r2SCAN with HSE06 band edges gives the H vacancy in pectolite (NaCa2Si3O8(OH)) an E_ZPL (electron capture, initial charge 0) of 4.90 eV, a Franck–Condon shift for electron capture at charge 0 of 1.33 eV, a ⟨ħω⟩ (e⁻ capture, initial q = 0) of 84 meV, a lower bound on the Huang–Rhys factor S for electron capture in charge state 0 of 15.7, a classical electron capture barrier for charge state 0 of 2.41 eV and an E_em (radiative e⁻ capture, initial charge 0) of 3.58 eV.

r2SCAN+rVV10 with HSE06 band edges predicts that the Al vacancy in Al2TeSe2 (I41md) has an E_ZPL (electron capture, initial charge -2) of 1.75 eV, a Franck–Condon shift for electron capture at charge -2 of 1.59 eV, a ⟨ħω⟩ (e⁻ capture, initial q = -2) of 18 meV, a lower bound on the Huang–Rhys factor S for electron capture in charge state -2 of 90.4 and a classical electron capture barrier for charge state -2 of 0.00 eV.